rhombohedral GeI2 (R-3m) was studied in r²SCAN and r²SCAN+rVV10, where its highest polar longitudinal frequency equals 188 cm-1.
monoclinic GaO4PdZn (C2/m) was studied in r2SCAN, where its states at the Fermi level per eV per atom of its element (Zn 3d) equals 0.002, its states at the Fermi level per eV per atom of its element (Pd 4d) equals 0.10, its states at the Fermi level per eV per atom of its element (Ga 4s) equals 0.00, its states at the Fermi level per eV per atom of its element (Ga 4p) equals 0.003 and its states at the Fermi level per eV per atom of its element (O 2p) equals 0.029.
tetragonal Cr3V5 (P4/mmm) was studied in r2SCAN, where its lattice constant a equals 2.911 Å, its lattice constant c equals 11.73 Å, its density equals 6.860 g/cm³, its mean distance to the nearest neighbour equals 2.492 Å, its shortest distance from V to its first shell of neighbours equals 2.480 Å and its longest distance from V to its first shell of neighbours equals 3.017 Å.
β-Al0.5In0.5GaO3/β-Ga2O3 on β-Al0.5In0.5GaO3(001) was studied in a dielectric-dependent hybrid + SOC, where its electron barrier from the first layer into the second equals -0.088 eV, its computed first layer's gap equals 4.664 eV and its computed second layer's gap equals 4.697 eV.
the rhombohedral Cu3Sr (11-20) surface (R-3m) (film thickness 8.3 Å) was studied in rev-vdW-DF2 (remark: doubtful: it includes the strain energy of another functional's geometry), where its surface energy equals 1.06 J/m².
Within r²SCAN+rVV10, Cmc21 WP2(010) on I-42d MgSiAs2(100) is found to have a shortest distance across of 2.39 Å and an interface dipole of 0.24 eV.
cobalt sulfarsenide (010) with a zinc (0001) overlayer was studied in r²SCAN+rVV10 with HSE06 band edges (remark: this method failed a lab check: a barrier's change between two metals on one substrate), where its electron barrier equals 0.63 eV and its hole barrier equals 1.15 eV.
Within r2SCAN, tetragonal CsSn (I41/acd) is found to have a gap slope with pressure of -157 meV/GPa, a computed gap slope with log volume of 1.85 eV, a computed least direct gap slope with log volume of 1.85 eV and a hydrostatic bulk modulus of 11.8 GPa.
monoclinic Ba3MoO6 (C2/m) was studied in r2SCAN, where its electron Frohlich coupling equals 3.03, its electron polaron binding equals 183 meV, its electron polaron mass equals 1.8 m_e, its hole Frohlich coupling equals 4.36, its hole polaron binding equals 268 meV and its hole polaron mass equals 5.7 m_e.
SnBi2Te4 in bilayer form was studied in r²SCAN+rVV10 (remark: this method failed a lab check: work of separation), where its work of separation equals 0.309 J/m².
a-Si19.1Na7.4P5.9B4.4O63.2 was studied in r²SCAN+rVV10 (remark: a learned potential made the glass), where its longitudinal speed of sound equals 4.98 km/s and its transverse speed of sound equals 2.89 km/s.
Within HSE06, monoclinic BaCdP (C2/m) is found to have a computed band gap of 0.87 eV.